Within first-order quasi-harmonic phonons in HSE06 (with r2SCAN's k-mesh correction), wolframite-type ScNbO$_{4}$ is found to have a vibrationally corrected HSE06 volume V at T = 300 K of 11.66 A^3/atom and a HSE06 share of the thermal expansion from γ > 0 modes offset by γ < 0 modes at 300 K of 5 %. HgBeTe₂ in #122 was studied in first-order quasi-harmonic phonons in HSE06 (with r2SCAN's k-mesh correction), where its vibrationally corrected HSE06 volume V at T = 300 K equals 28.23 A^3/atom and its HSE06 share of the thermal expansion from γ > 0 modes offset by γ < 0 modes at 300 K equals 3 %.